DFT results

BiFe3 (space group P6_3/mmc, #194) / r2SCAN meta-GGA / largest atomic moment: 2.79 μB / magnetisation: 1.51 T / size of the spin polarisation at Fermi level: 6 % / lead of parallel spins over the best other order: 41 meV per magnetic atom